Calculated properties

crystal  space group  functional  result
CaNi₄Ga₆  No. 187  r2SCAN  single-crystal elastic constant C11 182 GPa; single-crystal elastic constant C12 90.9 GPa; single-crystal elastic constant C13 79.3 GPa; single-crystal elastic constant C33 199 GPa; single-crystal elastic constant C44 51.5 GPa
CaIrP  No. 198  r2SCAN  Ca 3d PDOS at EF (states/eV/Ca atom) 0.13; Ir 5d PDOS at EF (states/eV/Ir atom) 0.21; P 3p PDOS at EF (states/eV/P atom) 0.16